Simulation summary

formula & space group & system & functional & remark & result \\
\hline
tetragonal Sn₃AsSe₂ & I4/mmm, #139 & - & r²SCAN+rVV10 & - & elastic constant (C11) 107 GPa; elastic constant (C12) 65.9 GPa; elastic constant (C13) 14.8 GPa; elastic constant (C33) 119 GPa; elastic constant (C44) 14.6 GPa; elastic constant (C66) 59.1 GPa \\
orthorhombic Zr₄BS₃ & Cmmm, #65 & - & r2SCAN & metallic, and in good metals electrons carry most of the heat & bulk over shear modulus 1.85; longitudinal sound speed 6.33 km/s; transverse sound speed 3.55 km/s; mean sound speed 3.95 km/s; Debye temperature 453 K; minimum lattice thermal conductivity 1.1 W/(m K) \\
orthorhombic barium copper oxide (BaCuO₂) & Cmcm, #63 & - & r²SCAN+U & - & volume 16.5 Å³/atom \\
InSb2Se3 & P-3m1 & - & r²SCAN+rVV10 & - & highest mode slope -0.4 cm-1/GPa; highest mode Gruneisen parameter -0.04; least Gruneisen parameter of modes from 50 cm-1 -0.19; bulk modulus 25 GPa \\
SrCu4Zn8 & I4/mmm & - & r2SCAN & - & reflectance (450 nm) 62 %; reflectance (550 nm) 68 %; reflectance (633 nm) 72 %; reflectance (650 nm) 74 % \\
trigonal cesium lithium mercury fluoride (CsLiHgF₆) & P312, #149 & - & r2SCAN & - & lowest optical phonon at the zone centre (negative if imaginary) -165.6 cm⁻¹ \\
orthorhombic potassium yttrium copper selenide (KY₂CuSe₄) & Cmcm, #63 & - & r²SCAN+rVV10 & - & magnetic moment 0.00 μB/atom \\
zinc-blende GaAs & - & Cu(Ga)-S(As) & r2SCAN & - & lowest energy found relative to the nearest pair (charge -1, 4.7 Å apart) 0.44 eV \\